DFT results

AuScO$_{2}$ [R-3m, #166] by DFT (r2SCAN) -> vibrational frequency with the highest IR intensity 362 1/cm, integrated molar absorption coefficient of the strongest IR band 2053 km/mol, sum of infrared (IR) band intensities 3357 km/mol, max. polar LO freq. 696 1/cm
Na$_{3}$Sr$_{3}$GaAs$_{4}$ [P6$_{3}$mc, #186] by r²SCAN+rVV10 and r²SCAN -> vibrational frequency with the highest IR intensity 154 1/cm, integrated molar absorption coefficient of the strongest IR band 417 km/mol, sum of infrared (IR) band intensities 2454 km/mol, max. polar LO freq. 246 1/cm
monoclinic ZnAs$_{2}$ by DFT (r2SCAN) -> vibrational frequency with the highest IR intensity 173 1/cm, integrated molar absorption coefficient of the strongest IR band 38.3 km/mol, sum of infrared (IR) band intensities 190 km/mol, max. polar LO freq. 271 1/cm
TiOBr [Pmmn, #59] by r²SCAN+U+rVV10 and HSE06 -> vibrational frequency with the highest IR intensity 411 1/cm, integrated molar absorption coefficient of the strongest IR band 1776 km/mol, sum of infrared (IR) band intensities 2588 km/mol, max. polar LO freq. 746 1/cm
Mn$_{3}$O$_{2}$F$_{4}$ [P4$_{2}$/mnm, #136] by r²SCAN+U and HSE06 -> vibrational frequency with the highest IR intensity 354 1/cm, integrated molar absorption coefficient of the strongest IR band 744 km/mol, sum of infrared (IR) band intensities 3448 km/mol, max. polar LO freq. 711 1/cm
tetragonal LiCaUF8 [#82] by r²SCAN+U and HSE06 -> vibrational frequency with the highest IR intensity 300 1/cm, integrated molar absorption coefficient of the strongest IR band 605 km/mol, sum of infrared (IR) band intensities 3667 km/mol, max. polar LO freq. 560 1/cm
Hg$_{3}$ZrSe$_{2}$Cl$_{6}$ [P2$_{1}$/c, #14] by r²SCAN+rVV10 and r²SCAN -> vibrational frequency with the highest IR intensity 279 1/cm, integrated molar absorption coefficient of the strongest IR band 644 km/mol, sum of infrared (IR) band intensities 2878 km/mol, max. polar LO freq. 333 1/cm
Ba$_{2}$CaPd$_{3}$O$_{6}$ [Fmmm, #69] by DFT (r2SCAN) -> vibrational frequency with the highest IR intensity 512 1/cm, integrated molar absorption coefficient of the strongest IR band 1351 km/mol, sum of infrared (IR) band intensities 5706 km/mol, max. polar LO freq. 591 1/cm
KMgBO$_{3}$ [P2$_{1}$3, #198] by DFT (r2SCAN) -> vibrational frequency with the highest IR intensity 1334 1/cm, integrated molar absorption coefficient of the strongest IR band 1645 km/mol, sum of infrared (IR) band intensities 2939 km/mol, max. polar LO freq. 1392 1/cm
rutile GeO2 [P42/mnm] by DFT (r2SCAN) -> vibrational frequency with the highest IR intensity 311 1/cm, integrated molar absorption coefficient of the strongest IR band 933 km/mol, sum of infrared (IR) band intensities 2480 km/mol, max. polar LO freq. 822 1/cm
BaAg$_{2}$Hg$_{2}$O$_{4}$ [P4/nbm, #125] by DFT (r2SCAN) -> vibrational frequency with the highest IR intensity 575 1/cm, integrated molar absorption coefficient of the strongest IR band 1707 km/mol, sum of infrared (IR) band intensities 3293 km/mol, max. polar LO freq. 615 1/cm
BaMgO$_{2}$ [P3$_{1}$21, #152] by DFT (r2SCAN) -> vibrational frequency with the highest IR intensity 165 1/cm, integrated molar absorption coefficient of the strongest IR band 444 km/mol, sum of infrared (IR) band intensities 2247 km/mol, max. polar LO freq. 669 1/cm
β-LiVO(PO$_{4}$) by r²SCAN+U and HSE06 -> vibrational frequency with the highest IR intensity 991 1/cm, integrated molar absorption coefficient of the strongest IR band 1747 km/mol, sum of infrared (IR) band intensities 8359 km/mol, max. polar LO freq. 1213 1/cm
Sr$_{2}$MnO$_{3}$F [P4/nmm, #129] by r²SCAN+U and HSE06 -> vibrational frequency with the highest IR intensity 589 1/cm, integrated molar absorption coefficient of the strongest IR band 1938 km/mol, sum of infrared (IR) band intensities 5061 km/mol, max. polar LO freq. 736 1/cm
zincblende AlN by DFT (r2SCAN) -> vibrational frequency with the highest IR intensity 664 1/cm, integrated molar absorption coefficient of the strongest IR band 2054 km/mol, sum of infrared (IR) band intensities 2054 km/mol, max. polar LO freq. 911 1/cm; vs experiment: zone-centre LO phonon 902 cm⁻¹ (zincblende)
tetragonal Rb2HgSnTe4 [#121] by r²SCAN+rVV10 and r²SCAN -> vibrational frequency with the highest IR intensity 112 1/cm, integrated molar absorption coefficient of the strongest IR band 282 km/mol, sum of infrared (IR) band intensities 803 km/mol, max. polar LO freq. 196 1/cm
Ba2CaBi2 [Cmc21] by r²SCAN+rVV10 and r²SCAN -> vibrational frequency with the highest IR intensity 85 1/cm, integrated molar absorption coefficient of the strongest IR band 161 km/mol, sum of infrared (IR) band intensities 691 km/mol, max. polar LO freq. 203 1/cm
ZnV$_{2}$O$_{6}$ [Pbcn, #60] by DFT (r2SCAN) -> vibrational frequency with the highest IR intensity 589 1/cm, integrated molar absorption coefficient of the strongest IR band 2279 km/mol, sum of infrared (IR) band intensities 12918 km/mol, max. polar LO freq. 928 1/cm
Sr$_{2}$Ca$_{2}$P$_{2}$O [I4/mmm, #139] by DFT (r2SCAN) -> vibrational frequency with the highest IR intensity 172 1/cm, integrated molar absorption coefficient of the strongest IR band 1864 km/mol, sum of infrared (IR) band intensities 4667 km/mol, max. polar LO freq. 456 1/cm
Tb$_{3}$GaO$_{6}$ [Cmc2$_{1}$, #36] by DFT (r2SCAN) -> vibrational frequency with the highest IR intensity 317 1/cm, integrated molar absorption coefficient of the strongest IR band 1496 km/mol, sum of infrared (IR) band intensities 7213 km/mol, max. polar LO freq. 683 1/cm
AgIn$_{2}$SbO$_{6}$ [R3, #146] by DFT (r2SCAN) -> vibrational frequency with the highest IR intensity 467 1/cm, integrated molar absorption coefficient of the strongest IR band 1915 km/mol, sum of infrared (IR) band intensities 6367 km/mol, max. polar LO freq. 663 1/cm
x-Ca$_{2}$SiO$_{4}$ [P2$_{1}$/c, #14] by DFT (r2SCAN) -> vibrational frequency with the highest IR intensity 901 1/cm, integrated molar absorption coefficient of the strongest IR band 585 km/mol, sum of infrared (IR) band intensities 4322 km/mol, max. polar LO freq. 1021 1/cm
K$_{2}$CoCr$_{4}$O$_{14}$·2H$_{2}$O [P-1, #2] by r²SCAN+U and HSE06 -> vibrational frequency with the highest IR intensity 744 1/cm, integrated molar absorption coefficient of the strongest IR band 4084 km/mol, sum of infrared (IR) band intensities 16581 km/mol, max. polar LO freq. 3579 1/cm
Pb2Te3 [C2/c] by r²SCAN+rVV10 and r²SCAN -> vibrational frequency with the highest IR intensity 53 1/cm, integrated molar absorption coefficient of the strongest IR band 324 km/mol, sum of infrared (IR) band intensities 1557 km/mol, max. polar LO freq. 114 1/cm
CuAlCOCl$_{4}$ [P-1, #2] by r²SCAN+rVV10 and r²SCAN -> vibrational frequency with the highest IR intensity 2159 1/cm, integrated molar absorption coefficient of the strongest IR band 797 km/mol, sum of infrared (IR) band intensities 1848 km/mol, max. polar LO freq. 2177 1/cm
K$_{3}$Ta$_{3}$O$_{6}$(BO$_{3}$)$_{2}$ [P-62m, #189] by DFT (r2SCAN) -> vibrational frequency with the highest IR intensity 1241 1/cm, integrated molar absorption coefficient of the strongest IR band 6401 km/mol, sum of infrared (IR) band intensities 33864 km/mol, max. polar LO freq. 1417 1/cm
CaAu2GeSe2S2 [C2] by r²SCAN+rVV10 and r²SCAN -> vibrational frequency with the highest IR intensity 254 1/cm, integrated molar absorption coefficient of the strongest IR band 404 km/mol, sum of infrared (IR) band intensities 1436 km/mol, max. polar LO freq. 374 1/cm
SrMgO$_{2}$ [Pnma, #62] by DFT (r2SCAN) -> vibrational frequency with the highest IR intensity 497 1/cm, integrated molar absorption coefficient of the strongest IR band 417 km/mol, sum of infrared (IR) band intensities 2245 km/mol, max. polar LO freq. 687 1/cm
CaTa2O6 [Pnma] by DFT (r2SCAN) -> vibrational frequency with the highest IR intensity 561 1/cm, integrated molar absorption coefficient of the strongest IR band 1795 km/mol, sum of infrared (IR) band intensities 13352 km/mol, max. polar LO freq. 894 1/cm
Ag$_{3}$SbS$_{3}$ [P2$_{1}$/c, #14] by DFT (r2SCAN) -> vibrational frequency with the highest IR intensity 321 1/cm, integrated molar absorption coefficient of the strongest IR band 205 km/mol, sum of infrared (IR) band intensities 1543 km/mol, max. polar LO freq. 346 1/cm
Ca$_{2}$MgAsP [Cmc2$_{1}$, #36] by DFT (r2SCAN) -> vibrational frequency with the highest IR intensity 350 1/cm, integrated molar absorption coefficient of the strongest IR band 405 km/mol, sum of infrared (IR) band intensities 2327 km/mol, max. polar LO freq. 389 1/cm
AgBS$_{2}$ [I-42d, #122] by DFT (r2SCAN) -> vibrational frequency with the highest IR intensity 647 1/cm, integrated molar absorption coefficient of the strongest IR band 726 km/mol, sum of infrared (IR) band intensities 1659 km/mol, max. polar LO freq. 681 1/cm